compound	space group	case	functional	remark	result
LaGaOS2	Pca21	-	r²SCAN	-	static dielectric constant 14.5
Sc4Sb3Se	Pmm2	neutral Se vacancy defect, 32-atom host supercell, chemical potentials taken from the elemental phases	MACE-MPA-0 (machine-learned potential)	-	formation energy 4.49 eV
CoP3O9	P-1	-	r²SCAN+U	-	nearest neighbours (P–O) 1.46 Å; nearest neighbours (Co–O) 1.86 Å
La2ScZn3Ga4	P-4m2	-	r²SCAN	-	volume 20.7 Å³ per atom
Hf5Rh6Au	Immm	-	r²SCAN	-	electrons per atom (filled shells, Hf 5d) 2.8; band centre from the Fermi level (filled shells, Hf 5d) -3.39 eV; electrons per atom (filled shells, Rh 4d) 8.3; band centre from the Fermi level (filled shells, Rh 4d) -3.27 eV; electrons per atom (filled shells, Au 5d) 9.6; band centre from the Fermi level (filled shells, Au 5d) -5.29 eV
PdSeS	P2_12_12_1	-	r²SCAN+rVV10	-	electrons per atom (filled shells, Pd 4d) 8.9; band centre from the valence band top (filled shells, Pd 4d) -3.45 eV; electrons per atom (filled shells, Se 4p) 4.1; band centre from the valence band top (filled shells, Se 4p) -4.51 eV; electrons per atom (filled shells, S 3p) 4.3; band centre from the valence band top (filled shells, S 3p) -4.67 eV
KBi5S8	C2/m	(001) surface	r²SCAN	-	surface energy 0.20 J/m²
CuBC4N4	P-43m	holes	r²SCAN+SOC	The holes are so heavy that they may hop rather than move in bands, which the calculation assumes	Seebeck coefficient at 600 K (doping 1e+18 per cm³) 869 μV/K; Seebeck coefficient at 600 K (doping 1e+19 per cm³) 670 μV/K; Seebeck coefficient at 600 K (doping 1e+20 per cm³) 472 μV/K; Seebeck coefficient at 600 K (doping 1e+21 per cm³) 274 μV/K
NiAlGe	F-43m	-	PBEsol	-	lowest optical phonon at the zone centre (negative if imaginary) 213.1 cm⁻¹
Cu2ZnSiSeS3	Cm	-	r²SCAN	-	static dielectric constant 9.5
K2AcPaTe4	P2/m	-	r²SCAN+rVV10	-	site moments (Ac) 0.03 μB; site moments (Pa) 1.58 μB
CoMnV4O12	P1	(01-1) facet, top layer 2 O, then MnV2O2, from the bulk band edges	r²SCAN+U	-	surface ionization energy 7.51 eV
Sr2PdO3(101) covered by NaMgAs(101)	-	-	r²SCAN+rVV10	-	work of separation 0.97 J/m²; shortest distance across 1.90 Å; interface dipole 1.31 eV
HfP2O7	Pnnm	-	r²SCAN	-	hole mass (along c) 1.7 m_e; hole mass (along b) 3.2 m_e; hole mass (along a) 6.7 m_e
As substituting for Si at the Er3Si5(0001)/Si(111) interface	-	1.3×10¹⁴ cm⁻²	HSE06	a lone dopant may differ; an idealized interface; the same calculation in r2SCAN failed its lab check	segregation energy (from the interior of Si) -0.88 eV; segregation energy (from the interior of Er3Si5) 0.52 eV; partition energy (inside Er3Si5 less inside Si) -1.40 eV
Y4PdTe2Se	P2/m	-	r²SCAN+rVV10	-	states at the Fermi level per eV per atom of its element (Y 4d) 0.83; states at the Fermi level per eV per atom of its element (Pd 4d) 0.10; states at the Fermi level per eV per atom of its element (Te 5s) 0.006; states at the Fermi level per eV per atom of its element (Te 5p) 0.11; states at the Fermi level per eV per atom of its element (Se 4p) 0.051
HfNi2Si2	I4/mmm	ε_[100] = -0.75%, uniaxial	LDA	-	calculated band gap 0.00 eV
SiCl3	C2/m	-	r²SCAN+rVV10	-	energy above hull 26 meV/atom; cohesive energy 3.57 eV/atom; density 1.98 g/cm³
Cu2Ag5Au5	C2/m	-	r²SCAN	-	mean interband ε2 from 800 to 2500 nm 21
Sr3Pt4As4	Immm	-	r²SCAN	-	mean Bader charge (Sr) 1.46 e; mean Bader charge (Pt) -0.84 e; mean Bader charge (As) -0.26 e
VSe2Br2	P-1	-	r²SCAN+rVV10	-	largest atomic moment 0.58 μB; magnetisation 0.00 T
ScHfCu2	Fm-3m	-	r²SCAN	-	permittivity at 633 nm (ε1) -1.1; permittivity at 633 nm (ε2) 9.7
Cu5AgAu6	Immm	-	r²SCAN	-	states at Fermi level with spin-orbit coupling 0.30 per eV per atom
PbAs2O4	P2_1/c	T/K = 300	r²SCAN	-	frequency below which heat is carried (50%) 23 cm-1; frequency below which heat is carried (90%) 231 cm-1